First-principles data

Crystal & Space group & Case & Theory & Remark & Result \\
\hline
trigonal Pt2Si6Ti & P-3m1 & - & LDA & - & electronic DOS in a window of about ±0.2 eV centered on the Fermi energy 0.423 states/eV per atom \\
hexagonal AlCNbZr & P6_3mc & - & HISS & - & electronic DOS in a window of about ±0.2 eV centered on the Fermi energy 0.267 states/eV per atom \\
tetragonal Ga2NbTa2 & P4/mbm & - & MS-PBEl & - & electronic DOS in a window of about ±0.2 eV centered on the Fermi energy 0.332 states/eV per atom \\
orthorhombic Ge2PtTi & Pmc2_1 & -1.5% uniaxial deformation along [010] & PBEsol & - & electronic DOS in a window of about ±0.2 eV centered on the Fermi energy 0.563 states/eV per atom; strain energy 1.357 meV per atom; axial stress under uniaxial loading (tensile positive) -1.736 GPa \\
monoclinic Ba2BiCu2S5 & C2/m & - & optB88-vdW & - & electronic DOS in a window of about ±0.2 eV centered on the Fermi energy 0.493 states/eV per atom \\
SnGe & P-6m2 & +1.5% uniaxial strain along [0001], other dimensions held & PBEsol & - & electronic DOS in a window of about ±0.2 eV centered on the Fermi energy 0.063 states/eV per atom; strain energy 2.321 meV per atom; axial stress under uniaxial loading (tensile positive) 1.683 GPa \\
tetragonal BCCuY & P4/nmm & - & SOGGA11 & - & electronic DOS in a window of about ±0.2 eV centered on the Fermi energy 0.269 states/eV per atom \\
tetragonal AlNi5Se2 & I4/mmm & free-standing 2D crystal, 1 monolayer & HSE06+D3(BJ) & - & electronic DOS in a window of about ±0.2 eV centered on the Fermi energy 0.261 states/eV per atom \\
rhombohedral Hf2Mg3 & R-3m & - & HSE06 & - & electronic DOS in a window of about ±0.2 eV centered on the Fermi energy 0.372 states/eV per atom \\
Ir5CuAl4 & P4/mmm & on the lattice of Ni5CuAl4 & HSE06 & - & electronic DOS in a window of about ±0.2 eV centered on the Fermi energy 0.151 states/eV per atom \\
rhombohedral AlGeSi6 & R3 & - & HSEsol+SOC & - & electronic DOS in a window of about ±0.2 eV centered on the Fermi energy 0.178 states/eV per atom \\
LaBi2Sb2 & Cmcm & (001) surface, 7.1 Å film & HSE06 & - & electronic DOS in a window of about ±0.2 eV centered on the Fermi energy 0.424 states/eV per atom \\
AgAl & I41/amd & - & LDA & - & electronic DOS in a window of about ±0.2 eV centered on the Fermi energy 0.364 states/eV per atom \\
Nd3FeSn & Pm-3m & on the lattice of Sc3FeSn & PBEsol & - & electronic DOS in a window of about ±0.2 eV centered on the Fermi energy 3.873 states/eV per atom; DOS spin polarization near E_F 87.93 %; maximum local spin moment 3.006 μ_B \\
rhombohedral CuYZn4 & R3m & - & SG4 & - & electronic DOS in a window of about ±0.2 eV centered on the Fermi energy 0.493 states/eV per atom \\
W3Mo2Ni & Amm2 & (010) surface, 8.1 Å film & PBEsol & - & electronic DOS in a window of about ±0.2 eV centered on the Fermi energy 0.896 states/eV per atom \\
orthorhombic Al4NiTi & Amm2 & - & r2SCAN & - & electronic DOS in a window of about ±0.2 eV centered on the Fermi energy 0.506 states/eV per atom; direction-averaged Drude plasma frequency 4.046 eV; (ρλ)_avg over directions 13.91 10⁻¹⁶ Ω m² \\
ZrTa2WC4 & C2/m & - & PBEsol & - & electronic DOS in a window of about ±0.2 eV centered on the Fermi energy 0.367 states/eV per atom \\
trigonal CSi3 & P3m1 & at 5 GPa & GFN1-xTB (tight binding) & - & electronic DOS in a window of about ±0.2 eV centered on the Fermi energy 0.080 states/eV per atom \\
tetragonal Al5PdY & P4/mmm & +0.5% uniaxial deformation along [100] & PBEsol & - & electronic DOS in a window of about ±0.2 eV centered on the Fermi energy 0.312 states/eV per atom; strain energy 0.241 meV per atom; axial stress under uniaxial loading (tensile positive) 0.870 GPa \\
hexagonal SiTi2 & P-62m & - & LDA & - & electronic DOS in a window of about ±0.2 eV centered on the Fermi energy 0.580 states/eV per atom \\
hexagonal Al6MnSi2 & P-62m & - & HSE06 & - & electronic DOS in a window of about ±0.2 eV centered on the Fermi energy 0.225 states/eV per atom \\
Ca2BiS & R-3m & - & PBEsol & - & electronic DOS in a window of about ±0.2 eV centered on the Fermi energy 0.312 states/eV per atom; average v_F 6.453 10⁵ m/s \\
rhombohedral Sb3Si & R-3m & - & HSE06 & - & electronic DOS in a window of about ±0.2 eV centered on the Fermi energy 0.263 states/eV per atom \\
hexagonal ditungsten trinitride & P6_3/mmc & at 1.5 GPa & LDA & - & electronic DOS in a window of about ±0.2 eV centered on the Fermi energy 0.422 states/eV per atom \\
trigonal CoNi2Si3V3 & P3m1 & - & PBEsol & - & electronic DOS in a window of about ±0.2 eV centered on the Fermi energy 0.862 states/eV per atom \\
cubic Zn7Zr & Fm-3m & - & r2SCAN & - & electronic DOS in a window of about ±0.2 eV centered on the Fermi energy 0.524 states/eV per atom \\
tetragonal FMnRaSb & P4/nmm & (100) facet, 9.0 Å thick film & HSE06 & not the ground state & electronic DOS in a window of about ±0.2 eV centered on the Fermi energy 0.242 states/eV per atom; DOS spin polarization near E_F 91.78 %; maximum local spin moment 4.094 μ_B \\
trigonal Ca2CuNi3Si2 & P3m1 & (11-20) facet, 6.0 Å thick film & HSE12s & - & electronic DOS in a window of about ±0.2 eV centered on the Fermi energy 0.441 states/eV per atom \\
rhombohedral N2Zr3 & R-3m & in the unit cell of Ti3N2 & LDA & - & electronic DOS in a window of about ±0.2 eV centered on the Fermi energy 0.344 states/eV per atom \\
MgNi2Al & P4/mmm & +2.25% uniaxial strain along [110] & WC & - & electronic DOS in a window of about ±0.2 eV centered on the Fermi energy 0.538 states/eV per atom; average v_F 4.999 10⁵ m/s \\
BaSrZn4 & P6/mmm & on the lattice of BaSrAu4 & HSE12 & - & electronic DOS in a window of about ±0.2 eV centered on the Fermi energy 0.735 states/eV per atom \\